Computed values

* C₂H₃AgN₄ [No. 15]: r²SCAN and r²SCAN+rVV10 ε(0) 4
* PbPt(SO4)2 [C2/m]: r²SCAN shifted to the HSE06 gap refractive index n (λ → ∞) 1.79, high-frequency dielectric constant ε∞ 3.22, refractive index at a wavelength of 589 nm 1.82, long-wavelength Δn 0.105, birefringence (λ = 589 nm) 0.114, νd 44